Calculations on CsS3I in R3m with DFT (r2SCAN) yield a net moment per formula unit of 0.00 μB.